Simulation summary

Crystal, Space group, Theory, Result
La2NiMnO6, Fm-3m, r²SCAN+U, Mn 3d electron count per atom (filled states) 4.8; DOS-weighted average of E − E_VBM over occupied Mn 3d states -4.32 eV; O 2p electron count per atom (filled states) 4.9; DOS-weighted average of E − E_VBM over occupied O 2p states -3.08 eV
LaAlSi, P-6m2, r2SCAN, La 5d electron count per atom (filled states) 2.3; centroid of the occupied La 5d PDOS (EF = 0) -2.22 eV; La 4f electron count per atom (filled states) 0.1; centroid of the occupied La 4f PDOS (EF = 0) -2.09 eV; Al 3p electron count per atom (filled states) 2.0; centroid of the occupied Al 3p PDOS (EF = 0) -3.47 eV
SrFeC, "P4/nmm, No. 129", r²SCAN+rVV10, Fe 3d electron count per atom (filled states) 6.8; centroid of the occupied Fe 3d PDOS (EF = 0) -2.67 eV; C 2p electron count per atom (filled states) 3.6; centroid of the occupied C 2p PDOS (EF = 0) -4.24 eV
PtS2, "Fd-3m, No. 227", r2SCAN, Pt 5d electron count per atom (filled states) 8.2; DOS-weighted average of E − E_VBM over occupied Pt 5d states -3.68 eV; S 3p electron count per atom (filled states) 4.4; DOS-weighted average of E − E_VBM over occupied S 3p states -2.98 eV
NiAlP, "F-43m, No. 216", r2SCAN, Ni 3d electron count per atom (filled states) 8.9; centroid of the occupied Ni 3d PDOS (EF = 0) -3.63 eV; Al 3p electron count per atom (filled states) 1.9; P 3p electron count per atom (filled states) 3.8; centroid of the occupied P 3p PDOS (EF = 0) -5.58 eV
Ag2MgInTe4, I-4, r²SCAN+rVV10, Ag 4d electron count per atom (filled states) 9.8; centroid of the occupied Ag 4d PDOS (EF = 0) -3.76 eV; In 5s electron count per atom (filled states) 1.1; centroid of the occupied In 5s PDOS (EF = 0) -5.92 eV; In 5p electron count per atom (filled states) 1.7; Te 5s electron count per atom (filled states) 1.8
Tl2PbMnCl6, P-1, r²SCAN+U+rVV10, Mn 3d electron count per atom (filled states) 5.2; DOS-weighted average of E − E_VBM over occupied Mn 3d states -2.90 eV; Cl 3p electron count per atom (filled states) 5.5; DOS-weighted average of E − E_VBM over occupied Cl 3p states -2.30 eV
EuIr2B2, "Fddd, No. 70", r2SCAN, Eu 5d electron count per atom (filled states) 1.6; centroid of the occupied Eu 5d PDOS (EF = 0) -4.02 eV; Eu 4f electron count per atom (filled states) 6.8; centroid of the occupied Eu 4f PDOS (EF = 0) -0.33 eV; Ir 5d electron count per atom (filled states) 7.8; centroid of the occupied Ir 5d PDOS (EF = 0) -3.91 eV
ScIr3Ge7, "R-3c, No. 167", r2SCAN, Ge 4p electron count per atom (filled states) 2.7; centroid of the occupied Ge 4p PDOS (EF = 0) -5.10 eV